Calculated properties

At the PET-OMat-S (machine-learned potential) level, Be2Si2P3Bi (C2) shows a bulk modulus of 76 GPa. According to PET-OMat-S (machine-learned potential), Ca2Os2Si2C (#12) has a bulk modulus of 102 GPa.